r2SCAN+rVV10 gives Ag3Cl5F (P-1) a nearest neighbours (Ag–F) of 2.14 Å and a nearest neighbours (Ag–Cl) of 2.43 Å.

r2SCAN predicts that LaAlMoO6 (P312) has a bulk over shear modulus of 2.74, a longitudinal sound speed of 6.56 km/s, a transverse sound speed of 3.25 km/s, a mean sound speed of 3.65 km/s, a Debye temperature of 465 K and a minimum lattice thermal conductivity of 1.3 W/(m K).

BLYP gives Ta2NbGa2 (P4/mbm) a density of states within about 0.2 eV of the Fermi level of 0.361 states/eV per atom.

r2SCAN+rVV10 gives the cesium indium bromide CsInBr₄ (Pnma, #62) a field gradient Vzz (Cs) of -4.95 ×10²¹ V/m², a field gradient's asymmetry (Cs) of 0.49, a quadrupole coupling size (Cs) of 0.411 MHz, a highest NQR line (Cs) of 0.086 MHz, a field gradient Vzz (In) of -0.98 ×10²¹ V/m² and a field gradient's asymmetry (In) of 0.49.

r2SCAN predicts that PdCuAu (I4mm) has a bulk modulus of 168 GPa.

r2SCAN+rVV10 predicts that the platinum vanadium sulfide Pt₂VS₆ (P-1, #2) (T = 300 K) has a lattice thermal conductivity within one 100 nm grain (a) of 0.59 W/(m K), a lattice thermal conductivity within one 100 nm grain (b) of 2.7 W/(m K) and a lattice thermal conductivity within one 100 nm grain (c) of 1.7 W/(m K).

r2SCAN predicts that the scandium titanium iron silicide ScTiFeSi₂ (C2/m, #12) has a net moment of 0.00 μB/atom.

HSE06 predicts that a hydrogen interstitial defect next to a hydrogen interstitial defect in A-La₂O₃ has a binding energy (positive if they attract) (H_i(+1) + H_i(+1) → H_i–H_i(+2)) of 0.19 eV, a binding energy (positive if they attract) (H_i(-1) + H_i(+1) → H_i–H_i(0)) of 0.50 eV and a binding energy (positive if they attract) (H_i(-1) + H_i(-1) → H_i–H_i(-2)) of -0.11 eV.